crystal, theory, peak figure of merit with electrons at 600 K for the lattice scaled from 300 K
half-Heusler titanium nickel tin, "derived from AMSET without the carriers' screening of phonons (r²SCAN's bands fitted to HSE06's, with spin-orbit coupling), and from the phonons' Boltzmann equation (r²SCAN)", 0.39